Simulation summary

When Pm2TbIn3Se6 in C2/m is calculated with r2SCAN+rVV10, the unit-cell volume (Z = 2) is 694.8 Å³ and the volume per atom is 28.95 Å³. We ran r²SCAN on AgCdAlTeSe2 in No. 20 and found that its unit-cell volume is 671.3 Å³ and its number of formula units Z is 4. We ran GGA-PBE on zinc blende AlN and found that its unit-cell volume (Z = 4) is 85.36 Å³. When SrO in No. 164 is calculated with r²SCAN, the unit-cell volume (Z = 7) is 239.8 Å³. We ran r2SCAN+rVV10 on Ge2SeS in No. 160 and found that its unit-cell volume (hexagonal axes) is 299.0 Å³ and its number of formula units Z is 3. When BaCu2Al in No. 12 is calculated with HSE06, the unit-cell volume (Z = 2) is 187.8 Å³. We ran r²SCAN on BaMg2Al2N4 in No. 8 and found that its unit-cell volume is 230.9 Å³ and its number of formula units Z is 2. When wurtzite CdTe in P63mc is calculated with PET-MAD-S 1.6 (machine-learned potential), the unit-cell volume is 140.9 Å³ and the number of atoms in the cell is 4. We ran SevenNet-0 (machine-learned potential) on CdAuSn in No. 216 and found that its unit-cell volume is 295.0 Å³ and its number of atoms in the cell is 12. We ran r²SCAN on In2RuO5 in P-1 and found that its unit-cell volume (16 atoms) is 199.0 Å³. When Sr2HfSnO6 in No. 87 is calculated with LDA, the unit-cell volume is 260.1 Å³, the number of atoms in the cell is 20 and the volume per atom is 13.00 Å³. When Ca2MnZnO2SeS in No. 156 is calculated with HSE06, the unit-cell volume is 298.5 Å³ and the number of atoms in the cell is 16. When ZrOTe in No. 129 is calculated with rev-vdW-DF2, the unit-cell volume is 118.8 Å³ and the number of formula units Z is 2. We ran r²SCAN on LiCuPdF6 in P42nm and found that its unit-cell volume (Z = 2) is 205.9 Å³. We ran r²SCAN on WMoO6 in No. 38 and found that its unit-cell volume is 225.3 Å³ and its number of formula units Z is 2. When ZrTi3Si4 in No. 11 is calculated with PET-MAD-S 1.6 (machine-learned potential), the unit-cell volume is 249.3 Å³ and the number of formula units Z is 2. When ordered Li0.5Na0.5NbO3 in No. 25 is calculated with GGA-PBEsol, the unit-cell volume (10 atoms) is 123.9 Å³. We ran r2SCAN+rVV10 on CsCl-type ScAl and found that its unit-cell volume is 38.04 Å³ and its number of formula units Z is 1. When SrRuO3 in No. 11 is calculated with r²SCAN, the unit-cell volume (10 atoms) is 130.8 Å³. We ran r²SCAN on Ti3NbAl2C2 in No. 156 and found that its unit-cell volume is 112.1 Å³ and its number of atoms in the cell is 8. We ran r²SCAN on SrNiPb3 in No. 107 and found that its unit-cell volume is 272.8 Å³ and its number of formula units Z is 2. When β-CsCoO2 is calculated with r2SCAN+U, the unit-cell volume (32 atoms) is 618.9 Å³ and the volume per atom is 19.34 Å³. When SbTeI in No. 62 is calculated with r2SCAN+rVV10, the unit-cell volume (12 atoms) is 426.6 Å³. We ran GGA-PBEsol on Hg4SnSeTe4 in No. 160 and found that its unit-cell volume (hexagonal axes, 30 atoms) is 807.0 Å³. We ran r2SCAN+rVV10 on In2HfI6 in No. 14 and found that its unit-cell volume is 699.7 Å³, its number of atoms in the cell is 18 and its volume per atom is 38.87 Å³. When HoGa2 in No. 191 is calculated with r²SCAN, the unit-cell volume is 61.08 Å³ and the number of formula units Z is 1. When Na2CoTi3O8 in No. 146 is calculated with PBE+U, the unit-cell volume (hexagonal axes, Z = 3) is 533.4 Å³. We ran r²SCAN on Zr3AlC in Pm-3m and found that its unit-cell volume (Z = 1) is 92.24 Å³. When HgBeO2 in No. 4 is calculated with r2SCAN+rVV10, the unit-cell volume (Z = 12) is 589.4 Å³. We ran r²SCAN on CaTiTa3V2Co2Ru4Sb7 in No. 1 and found that its unit-cell volume (Z = 1) is 388.8 Å³. When Sr2ScNbO6 in Amm2 is calculated with MACE-MPA-0 (machine-learned potential), the unit-cell volume is 279.0 Å³, the number of atoms in the cell is 20 and the volume per atom is 13.95 Å³. We ran SevenNet-l3i5 (machine-learned potential) on Nb2MnVPt4 in No. 65 and found that its unit-cell volume (Z = 2) is 247.8 Å³.